{"compound": "InCrO3", "space_group": "R-3", "method": "SevenNet-0 (machine-learned potential)", "cell volume (hexagonal axes) [Å³]": 351.2, "number of atoms in the cell": 30}
{"compound": "Ca3Zn6As3BiP2", "space_group": "P31m", "method": "PBE", "cell volume [Å³]": 326.7, "number of formula units Z": 1}
{"compound": "Nb2Se5", "space_group": "C2/c", "method": "MACE-MPA-0 (machine-learned potential)", "cell volume (28 atoms) [Å³]": 720.5}
{"compound": "rock salt carborundum", "space_group": "Fm-3m", "method": "SCAN", "cell volume [Å³]": 65.58, "number of formula units Z": 4}
{"compound": "TaWMo4CuIr", "space_group": "Pmm2", "method": "HSE06", "cell volume (8 atoms) [Å³]": 121.6}
{"compound": "GePtS2Se2", "space_group": "Imm2", "method": "PET-OMat-S (machine-learned potential)", "cell volume [Å³]": 531.0, "number of atoms in the cell": 24}
{"compound": "Pd2Zn5", "space_group": "P4/mbm", "method": "MACE-MPA-0 (machine-learned potential)", "cell volume [Å³]": 216.6, "number of formula units Z": 2}
{"compound": "Rb2MoBr6", "space_group": "I4/mmm", "method": "r2SCAN+rVV10", "cell volume [Å³]": 567.9, "number of atoms in the cell": 18}
{"compound": "BaYMn2O6", "space_group": "C2/m", "method": "PBE+U", "cell volume [Å³]": 482.8, "number of formula units Z": 4, "volume per atom [Å³]": 12.07}
{"compound": "tungsten hemiboride (W2B)", "space_group": "I4/mcm", "method": "PET-OMAD-S (machine-learned potential)", "cell volume (12 atoms) [Å³]": 145.9}
{"compound": "CoBTe3", "space_group": "C2/m", "method": "r2SCAN+rVV10", "cell volume (Z = 12) [Å³]": 1327, "volume per atom [Å³]": 22.11}
{"compound": "Rb2MgH4", "space_group": "I4/mmm", "method": "r2SCAN", "cell volume (Z = 2) [Å³]": 243.0}